Computed values

| formula | symmetry | case | method | remark | result |
|---|---|---|---|---|---|
| Al3Si | Pm-3m | - | r2SCAN meta-GGA | - | bulk modulus K 89 GPa |
| Al2Mo3O12 | Pbcn | F on O's site, site 8d at 0.24 0.18 0.49 | HSE06 hybrid DFT | - | (1+/0) donor level above the valence band 3.59 eV; (1+/0) donor level below the conduction band 1.69 eV |
| ZrIrPdCu | Pmmm | - | r2SCAN meta-GGA | - | modulus of elasticity in shear 86.5 GPa; modulus of elasticity in tension 227 GPa; lateral contraction ratio ν 0.31; density 12.4 g/cm3; B 199 GPa; universal anisotropy 0.48 |
| Cu4Mo5O17 | P-1 | - | r2SCAN+SOC | The undoped crystal's own electrons and holes change the coefficient by 10 μV/K or more up to 10¹⁸ per cm³ at 600 K and up to 10²⁰ at 900 K, and the second set's often at heavier doping and lower temperature too. Those values, of which some even have their sign reversed, hang on the gap, and on giving electrons and holes the same relaxation time. r2SCAN usually makes a gap too narrow. HSE06 gives these bands a gap of 1.66 eV; The holes are so heavy that they may hop rather than move in bands, which the calculation assumes | intrinsic conductivity per unit relaxation time (σ/τ) along the best-conducting principal axis at T = 600 K 0.0014 ×10¹⁸ per Ω m s; intrinsic conductivity per unit relaxation time (σ/τ) along the best-conducting principal axis at T = 900 K 0.028 ×10¹⁸ per Ω m s; second-highest principal conductivity over scattering time at 600 K without doping 0.0012 ×10¹⁸ per Ω m s; second-highest principal conductivity over scattering time at 900 K without doping 0.023 ×10¹⁸ per Ω m s; undoped σ/τ along the least conducting axis at 600 K 0.00076 ×10¹⁸ per Ω m s; undoped σ/τ along the least conducting axis at 900 K 0.015 ×10¹⁸ per Ω m s |